First-principles data

Q: What does PBE give for AlCu3Ag (R3m)?
A: The cell volume V (hexagonal axes) is 209.6 Å³, the number of atoms in the cell is 15 and the volume per atom is 13.97 Å³.

Task: estimate the r2SCAN+rVV10 result for w-AlN.
Answer: cell volume V (4 atoms) 41.42 Å³

Task: estimate the r2SCAN result for BeCdZnS3 (Cm).
Answer: cell volume V 231.8 Å³, number of atoms in the cell 12 and volume per atom 19.31 Å³

Task: estimate the PBEsol result for VNi8 (I4/mmm).
Answer: cell volume V (18 atoms) 189.1 Å³

Task: estimate the LDA+SOC result for SnPbTe2 (R-3m).
Answer: cell volume V (hexagonal axes) 750.0 Å³, number of formula units Z 6 and volume per atom 31.25 Å³

Q: What does r2SCAN give for Zr5ScP6 (C2/m)?
A: The cell volume V (24 atoms) is 444.5 Å³ and the volume per atom is 18.52 Å³.

Q: What does rMS-RPBEl give for ZrW2MoSi8 (Pmmm)?
A: The cell volume V (12 atoms) is 169.9 Å³ and the volume per atom is 14.16 Å³.

Task: estimate the r2SCAN result for BiNbO4 (Cmc21).
Answer: cell volume V (24 atoms) 333.8 Å³

Task: estimate the MS1 result for NbHf2Sb (P4/mmm).
Answer: cell volume V (4 atoms) 80.94 Å³

Q: What does PET-OMAD-S+D3(BJ) (machine-learned potential) give for TiCdTeO6 (P312)?
A: The cell volume V (9 atoms) is 110.4 Å³ and the volume per atom is 12.27 Å³.

Q: What does PBEsol give for AlCo3Mo2 (P4/mmm)?
A: The cell volume V is 72.38 Å³ and the number of formula units Z is 1.

Q: What does PBEsol give for B19 PtTi?
A: The cell volume V is 60.37 Å³ and the number of atoms in the cell is 4.

Task: estimate the EAM (force field) result for Mo2Ta (Fmmm).
Answer: cell volume V 195.3 Å³ and number of atoms in the cell 12

Task: estimate the PBE result for antifluorite Rb2S (Fm-3m).
Answer: cell volume V 480.6 Å³, number of atoms in the cell 12 and volume per atom 40.05 Å³

Q: What does PBEsol give for C15 Pt2Na?
A: The cell volume V is 418.3 Å³, the number of atoms in the cell is 24 and the volume per atom is 17.43 Å³.

Q: What does r2SCAN give for Cd2Sc2O5 (Pbam)?
A: The cell volume V is 440.6 Å³, the number of atoms in the cell is 36 and the volume per atom is 12.24 Å³.